Calculated properties

compound  space group  theory  result
Li5HCl4  I4/mmm  HSE06 hybrid DFT  unit cell volume (20 atoms) 311.4 Å³
K4ZnSb2  R-3m  r2SCAN meta-GGA  unit cell volume (hexagonal axes) 899.3 Å³; number of formula units Z 3
InBPAs  P2221  DFT (PBEsol)  unit cell volume (Z = 2) 149.9 Å³; volume per atom 18.74 Å³
RhPd2O6  P42/mnm  r2SCAN meta-GGA  unit cell volume (Z = 2) 191.5 Å³